Calculated properties

B3LYP predicts that tetragonal SiS2 [#122] has a calculated least direct gap of 4.82 eV, a density of 2.13 g/cm³ and an energy above competing phases of 72 meV/atom. In the lab, SiS2 (orthorhombic, Ibam) shows a density of 2.04 g/cm³.
r2SCAN+rVV10 predicts that Rb3PaSb3Se8 [R-3m] has a calculated least direct gap of 0.38 eV and a calculated band gap with spin-orbit coupling of 0.00 eV.
DFT-HSE06 predicts that Cu2PbBaF8 [#97] has a calculated least direct gap of 4.86 eV and a calculated band gap with spin-orbit coupling of 4.77 eV.
GW (G0W0 from r2SCAN) gives Bi2O2(SO4) [C2/c] a calculated least direct gap of 4.73 eV, a quasiparticle weight at valence top of 0.79, a quasiparticle weight at conduction bottom of 0.83, a calculated band gap with spin-orbit coupling of 3.95 eV and a calculated least direct gap with spin-orbit coupling of 4.35 eV.
DFT-HSE06 gives TiBaKF6 [#15] a calculated least direct gap of 3.31 eV.
r2SCAN+rVV10 predicts that Rb6IBr5 [#12] has a calculated least direct gap of 4.60 eV and a calculated band gap with spin-orbit coupling of 4.36 eV.
GW (G0W0 from r2SCAN) predicts that beta-Ca2SiO4 has a calculated least direct gap of 7.85 eV, a quasiparticle weight at valence top of 0.79 and a quasiparticle weight at conduction bottom of 0.86.
DFT-HSE06 predicts that ZnGdKSe3 [#63] has a calculated least direct gap of 3.03 eV.
DFT-HSE06 gives Hf3Y4O12 [#2] a calculated least direct gap of 6.13 eV, a calculated band gap with spin-orbit coupling of 6.11 eV and a calculated least direct gap with spin-orbit coupling of 6.12 eV.
DFT-HSE06 predicts that C6H4BrNO2Pb [#15] has a calculated least direct gap of 3.78 eV, a calculated band gap with spin-orbit coupling of 3.67 eV and a calculated least direct gap with spin-orbit coupling of 3.71 eV.
r2SCAN+rVV10 gives TbBrCl2 [#12] (remark: 4f levels left out) a calculated least direct gap of 4.76 eV.
DFT-HSE06 gives TiMgN2 [#141] a calculated least direct gap of 0.75 eV.
r2SCAN+U gives TaCrLi4O6 [#5] a calculated least direct gap of 3.55 eV and a calculated band gap with spin-orbit coupling of 3.52 eV.
r2SCAN+U predicts that Gd2Ni2O5 [P-1] has a calculated least direct gap of 2.62 eV.
DFT-HSE06 predicts that Nd5LiSe8 [#82] (remark: 4f levels left out) has a calculated least direct gap of 2.23 eV.
DFT-HSE06 predicts that Gd4Mo4O11 [Pbam] has a calculated least direct gap of 1.19 eV.
DFT-r2SCAN gives Ge4O7 [P21/c] a calculated least direct gap of 2.23 eV.
DFT-HSE06 predicts that hexagonal FeNaCs2F6 has a calculated least direct gap of 5.21 eV.
r2SCAN+U predicts that Be4CuO4F [#156] has a calculated least direct gap of 3.76 eV.
DFT-HSE06 gives SnTl3Na3O8 [#166] a calculated least direct gap of 2.16 eV, a calculated band gap with spin-orbit coupling of 2.15 eV and a calculated least direct gap with spin-orbit coupling of 2.15 eV.
DFT-HSE06 predicts that Al2K2Sb3 [#14] has a calculated least direct gap of 1.71 eV, a calculated band gap with spin-orbit coupling of 1.33 eV and a calculated least direct gap with spin-orbit coupling of 1.57 eV.
DFT-HSE06 gives Cr5O8 [#12] a calculated least direct gap of 0.70 eV.
DFT-HSE06 predicts that C10H18 [#14] has a calculated least direct gap of 6.10 eV and a calculated band gap with spin-orbit coupling of 5.88 eV.
DFT-HSE06 gives La2BiAsO6 [Cmc21] a calculated least direct gap of 3.70 eV, a calculated band gap with spin-orbit coupling of 3.30 eV and a calculated least direct gap with spin-orbit coupling of 3.51 eV.